amorphous Zr72Hf28 oxynitride with 16% N / r2SCAN+rVV10 (remark: a learned potential made the glass) / density 6.637 g/cm³ / Young's modulus 145.894 GPa / mean coordination of the cations 6.278 / mean bond length 2.133 Å / formation energy -3.324 eV/atom
monoclinic PdSe$_2$ / r2SCAN meta-GGA / density 6.96 g/cm³ / energy above competing phases -36 meV/atom / cohesive energy 3.37 eV/atom; vs expt.: PdSe2 (distorted pyrite-type orthorhombic, Pbca): density 6.77 g/cm³
NbO$_2$ (C2/m, No. 12) / r2SCAN meta-GGA / density 5.108 g/cm³ / mean distance to the nearest neighbour 1.928 Å / lattice constant a 13.19 Å / lattice constant b 3.869 Å / lattice constant c 6.841 Å / β of the conventional cell 111.5 °; vs expt.: NbO2 (tetragonal, I41/a): density 5.9 g/cm³ (theoretical density)
Fe3N3H2 (P1) / r2SCAN meta-GGA / density 4.40 g/cm³ / energy above competing phases 118 meV/atom / cohesive energy 4.21 eV/atom
Ta$_6$GeBi (P4/nmm, No. 129) / r2SCAN meta-GGA / density 14.66 g/cm³ / energy above competing phases 74 meV/atom / cohesive energy 6.83 eV/atom / states at Fermi level 0.67 per eV per atom
U$_3$O$_8$ (Cmmm, No. 65) / r2SCAN+U / density 8.28 g/cm³ / energy above competing phases 6 meV/atom; vs expt.: U3O8 (orthorhombic, Amm2): density 8.39 g/cm³ (theoretical (fully dense))
CaNi$_2$Si (P6$_3$/mmc, No. 194) / r2SCAN meta-GGA / density 4.61 g/cm³ / energy above competing phases -29 meV/atom / cohesive energy 4.55 eV/atom / states at Fermi level 0.54 per eV per atom
silicon tantalum oxynitride glass (Ta/(Si+Ta) = 0.14, N/(N+O) = 0.07) / a learned potential / density 2.954 g/cm³ / number density 65.702 atoms/nm³ / mean coordination of the cations 4.126
Ta$_4$Ir$_5$As$_5$ (I-4, No. 82) / DFT (PBEsol) / density 13.02 g/cm³ / energy above competing phases 205 meV/atom
Na$_2$HfSi$_2$O$_7$ (P-1, No. 2) / r2SCAN meta-GGA / density 4.39 g/cm³ / energy above competing phases -11 meV/atom / cohesive energy 6.17 eV/atom
In3GaAl8As12 (Cm) / r2SCAN meta-GGA / density 4.389 g/cm³ / mean distance to the nearest neighbour 2.474 Å / lattice constant a 13.55 Å / lattice constant b 12.26 Å / lattice constant c 7.072 Å / β of the conventional cell 100.1 °
Zr2RuO6 (Pbcn) / r2SCAN meta-GGA / density 5.92 g/cm³ / energy above competing phases 119 meV/atom / cohesive energy 6.63 eV/atom
Hg$_2$SiSF$_6$ (I-42d, No. 122), non-spin-polarized / r2SCAN meta-GGA / density 6.63 g/cm³ / cohesive energy 3.65 eV/atom
Ba$_{11}$Ga$_9$C$_{60}$ (Amm2, No. 38) / r2SCAN+rVV10 / density 3.87 g/cm³ / energy above competing phases 64 meV/atom / cohesive energy 6.57 eV/atom / states at Fermi level 0.27 per eV per atom
CsRbHfMoN$_4$ (P2$_1$3, No. 198) / r2SCAN meta-GGA / density 5.48 g/cm³ / energy above competing phases 10 meV/atom / cohesive energy 5.01 eV/atom
Mg$_2$Si$_2$As$_3$P (C2, No. 5) / r2SCAN meta-GGA / density 3.29 g/cm³ / energy above competing phases 2 meV/atom / cohesive energy 3.54 eV/atom
Se$_{0.52}$Te$_{0.3}$In$_{0.11}$Ag$_{0.07}$ glass / r2SCAN+rVV10 (remark: a learned potential made the glass) / density 5.54 g/cm³
La$_{0.5}$Hf$_{0.28}$Nb$_{0.22}$O$_{1.86}$ glass / r2SCAN+rVV10 (remark: a learned potential made the glass) / density 6.68 g/cm³
amorphous Fe34Co28P24Si14 / r2SCAN meta-GGA (remark: a learned potential made the glass) / density 6.82 g/cm³
HfTa$_8$Pt$_8$AuGa$_9$ (P31m, No. 157) / r2SCAN meta-GGA / density 13.43 g/cm³ / cohesive energy 6.02 eV/atom
K$_2$TeSe$_3$ (P2$_1$/c, No. 14) / r2SCAN+rVV10 / density 3.55 g/cm³ / energy above competing phases 8 meV/atom / cohesive energy 2.91 eV/atom
GdCuMg$_2$(BF$_4$)$_8$ (P-1, No. 2) / r2SCAN+rVV10 / density 3.29 g/cm³ / energy above competing phases 43 meV/atom / cohesive energy 5.27 eV/atom
CuIn2Bi (R3m) / r2SCAN meta-GGA / density 8.431 g/cm³ / mean distance to the nearest neighbour 2.741 Å / lattice constant a 4.359 Å / lattice constant c 18.03 Å / mean distance from the Cu site to its 7 nearest neighbours 2.743 Å
LaInO$_3$ (P2$_1$/m, No. 11) / DFT (PBEsol) / density 6.235 g/cm³ / mean distance to the nearest neighbour 2.134 Å / lattice constant a 6.115 Å / lattice constant b 4.093 Å / lattice constant c 6.655 Å / β of the conventional cell 105.2 °
Pb2Bi2O4Se (I4/mmm) / r2SCAN+rVV10 / density 9.45 g/cm³ / energy above competing phases 4 meV/atom / cohesive energy 4.00 eV/atom
AlN (Fm-3m) / r2SCAN meta-GGA / density 4.14 g/cm³ / energy above competing phases 169 meV/atom / cohesive energy 5.65 eV/atom; vs expt.: AlN (wurtzite, P63mc): density 3.26 g/cm³ (300 K), cohesive energy 5.83 eV per atom
SnIBr$_2$ (C2/m, No. 12) / HSE06+D3 / density 3.569 g/cm³ / mean distance to the nearest neighbour 2.518 Å / lattice constant a 7.430 Å / lattice constant b 12.41 Å / lattice constant c 8.715 Å / β of the conventional cell 110.1 °
BiSb$_2$Te$_3$ (P-3m1, No. 164) / r2SCAN+rVV10 / density 6.95 g/cm³ / energy above competing phases 7 meV/atom / cohesive energy 2.77 eV/atom / states at Fermi level 0.01 per eV per atom
Li$_2$B$_2$Se$_5$ (C2/c, No. 15) / r2SCAN+rVV10 / density 4.34 g/cm³ / energy above competing phases -26 meV/atom / cohesive energy 3.88 eV/atom
LiCu$_3$HfTiO$_6$ (C2, No. 5) / r2SCAN+U / density 6.01 g/cm³ / energy above competing phases 37 meV/atom
Ba$_2$Ge$_2$Bi (Pmn2$_1$, No. 31) / r2SCAN meta-GGA / density 5.56 g/cm³ / energy above competing phases 68 meV/atom / cohesive energy 3.57 eV/atom
CuGa$_3$As$_2$Te$_2$ (P-4m2, No. 115) / r2SCAN meta-GGA / density 5.64 g/cm³ / energy above competing phases 16 meV/atom / cohesive energy 3.22 eV/atom